Task: estimate the r²SCAN+rVV10 result for SmOBr (space group P4/nmm) (at 300 K).
Answer: v_median of heat carriers along the axis of largest κ 2.1 km s⁻¹ and median phonon lifetime (heat-carrying modes, κ_max direction) 7.8 ps

Q: What does DFT (r2SCAN) give for CaSrGe (space group Pnma) (at 600 K)?
A: The median mean free path of heat-carrying phonons is 8.5 nm, the median group velocity of heat-carrying phonons is 2.2 km s⁻¹ and the median τph (heat carriers) is 3.6 ps.

Task: estimate the DFT (r2SCAN) result for Sc2MgAu4Zn (space group R-3m).
Answer: stiffness coefficient c11 160 GPa, stiffness coefficient c12 97.3 GPa, stiffness coefficient c13 83.3 GPa, stiffness coefficient c33 173 GPa, stiffness coefficient c44 17.5 GPa and stiffness coefficient c14 -6.4 GPa

Q: What does hybrid DFT (HSE06) give for Ca4Lu2O7 (space group Cmcm)?
A: The calculated E_gap is 5.15 eV.

Q: What does DFT (r2SCAN) give for AlSiCN (space group Pca2₁)?
A: The V/N is 10.4 Å^3/atom.

Q: What does r²SCAN+U give for LiNbO3-type SnMnO₃ (at 600 K)?
A: The frequency at 50% cumulative lattice thermal conductivity is 65 1/cm and the frequency at 90% cumulative lattice thermal conductivity is 191 1/cm.

Q: What does DFT (r2SCAN) give for NpPtK₂O₆ (space group I4/mmm)?
A: The reflectivity for light of wavelength 450 nm is 21 %, the reflectivity for light of wavelength 550 nm is 29 %, the reflectivity for light of wavelength 633 nm is 25 % and the reflectivity for light of wavelength 650 nm is 22 %.

Q: What does r²SCAN+U give for ScGeMoO₆ (space group P4₂nm) (remark: without LO-TO splitting)?
A: The highest-frequency Γ mode without LO–TO splitting is 819 1/cm.

Q: What does hybrid DFT (HSE06) give for Ba3SrU2O9 (space group C2)?
A: The calculated minimum direct energy gap is 3.90 eV.

Task: estimate the DFT (r2SCAN) result for AlZnAsS (space group Pmn2₁).
Answer: ρ 3.91 g cm⁻³, energy relative to competing phases 1 meV/atom and cohesive energy per atom 3.52 eV atom⁻¹

Q: What does r²SCAN+rVV10 give for CdHg₂Te₃ (space group Cc)?
A: The stiffness coefficient c44 is 11.5 GPa, the stiffness coefficient c55 is 11.5 GPa, the stiffness coefficient c66 is 15.6 GPa, the stiffness coefficient c15 is 5.7 GPa, the stiffness coefficient c25 is -5.7 GPa and the stiffness coefficient c35 is -0.1 GPa.

Task: estimate the hybrid DFT (HSE06) result for Cr₂RbCs₃Br₉ (space group P-3m1).
Answer: magnitude of the largest Cr magnetic moment within atomic spheres 3.27 μ_B